Simulation summary

Q: What does r2SCAN+rVV10 give for Ra2Cu2NpSe5 in C2/m?
A: The electron mass parallel to the b-axis is 2.4 m_0.

Q: What does r2SCAN+U+rVV10 give for LiTl₂MoCl₆ in R3̄m, rhombohedral?
A: The electron effective mass in the ab plane is 1.7 m_0 and the effective electron mass in the c direction is 4.5 m_0.

Task: estimate the r²SCAN result for Na₂NiS₂ in Cmc2₁, orthorhombic.
Answer: conduction-band effective mass along a 0.36 m_0, effective electron mass in the c direction 2.1 m_0 and electron mass parallel to the b-axis 7.9 m_0

Task: estimate the r2SCAN+rVV10 result for C₂₄H₂₀O₄PRe in I4̄, tetragonal.
Answer: electron effective mass in the ab plane 29 m_0 and effective electron mass in the c direction 3.0 m_0

Q: What does r2SCAN+rVV10 give for H5As3O10 in P-1?
A: The effective mass m_n* for electrons 8° away from [11̄1̄] is 0.49 m_0, the effective mass m_n* for electrons 22° away from [101] is 0.57 m_0 and the effective mass m_n* for electrons 17° away from [110] is 0.59 m_0.

Q: What does r²SCAN give for Na₂GeS₃ in P2₁/c, monoclinic?
A: The effective electron mass at 4° to the a* axis is 0.60 m_0, the electron mass parallel to the b-axis is 0.62 m_0 and the effective electron mass at 4° to the c direction is 0.76 m_0.

Task: estimate the r2SCAN+rVV10 result for Rb₂AgAmBr₆ in C2/m, monoclinic.
Answer: electron m* at 16° relative to the a axis 2.1 m_0, electron mass parallel to the b-axis 5.1 m_0 and m_e* at 16° from the ab-plane normal 12 m_0

Q: What does r2SCAN+rVV10 give for LaCeO₂I₂ in P4mm, tetragonal?
A: The electron effective mass in the ab plane is 1.9 m_0.